Calculated properties

Compound & Space group & Method & Remark & Result \\
\hline
Mn3Fe3Si2 & P-6m2, no. 187 & PET-OMat-S (machine-learned potential) & - & unit cell volume (8 atoms) 90.04 Å³ \\
β-Tl3VO4 & Imm2 & PBE & - & cell volume 340.6 Å³; number of atoms in the cell 16 \\
PH3 (phosphine) & Ama2, no. 40 & r2SCAN+D3(BJ) & - & cell volume V 218.1 Å³; number of atoms in the cell 16 \\
GeSn2 & P-3m1, no. 164 & GFN1-xTB (tight binding) & - & unit cell volume (6 atoms) 180.9 Å³ \\
Y2Ni2Sn & Immm, no. 71 & r2SCAN+rVV10 & - & volume of the unit cell (Z = 2) 196.0 Å³ \\
La2OsRhSi4 & Amm2 & r²SCAN & - & cell volume V (16 atoms) 305.3 Å³ \\
SrPb3 & Pm-3m, no. 221 & PET-OMAD-S (machine-learned potential) & - & volume of the unit cell 120.8 Å³; number of formula units Z 1; volume per atom 30.21 Å³ \\
ZrMoN2 & P-3m1 & PBE & - & volume of the conventional unit cell (Z = 1) 44.68 Å³; volume per atom 11.17 Å³ \\
TaP (tantalum phosphide) & P-6m2, no. 187 & PET-OMat-S (machine-learned potential) & - & unit cell volume (Z = 1) 31.87 Å³ \\
ErAu2 & I4/mmm, no. 139 & rVV10 & - & unit cell volume (6 atoms) 127.5 Å³ \\
Cu2SiS3 & Cmc21, no. 36 & SevenNet-0 (machine-learned potential) & - & unit cell volume (Z = 4) 426.8 Å³ \\
Hf2Re3Fe & P63/mmc, no. 194 & r²SCAN & - & cell volume V 198.1 Å³; number of formula units Z 2 \\
MgCuP & P63mc, no. 186 & PET-OMAD-S (machine-learned potential) & doubtful: it relaxed to a cell whose proportions differ from the given one's by over 8% & unit-cell volume 91.42 Å³; number of atoms in the cell 6 \\
RbHCl2 & I4/mcm, no. 140 & PET-OMat-S+D3(BJ) (machine-learned potential) & - & unit cell volume (16 atoms) 417.2 Å³ \\
YGaSi & Imma, no. 74 & r²SCAN & - & unit cell volume 237.6 Å³; number of atoms in the cell 12 \\
K2Ba2BiSb & P-4m2, no. 115 & r²SCAN & - & volume of the unit cell (Z = 2) 573.7 Å³ \\
Y6Hg2AlIn3 & I4mm & PET-MAD-S 1.6 (machine-learned potential) & - & conventional cell volume 617.7 Å³; number of formula units Z 2 \\
MgHgS2 & Pmn21, no. 31 & HSE06 & - & volume of the conventional unit cell 193.8 Å³; number of formula units Z 2; volume per atom 24.23 Å³ \\
beta-silicon nitride & - & PBEsol & - & unit cell volume 146.7 Å³; number of formula units Z 2 \\
Ba7Ir6O19 & C2/m & r²SCAN & - & volume of the conventional unit cell (Z = 2) 928.6 Å³ \\
NaHf2Nb2Ge2O & P4/nmm & PBEsol & - & cell volume 278.2 Å³; number of atoms in the cell 16 \\
RbMnCrSe2 & P3m1, no. 156 & r²SCAN & - & unit cell volume (5 atoms) 129.3 Å³ \\
Ba2SeO5 & Fmm2 & r²SCAN & - & unit cell volume (32 atoms) 560.3 Å³ \\
BAs3O6 & P-1, no. 2 & HSEsol & - & unit cell volume 326.4 Å³; number of formula units Z 2 \\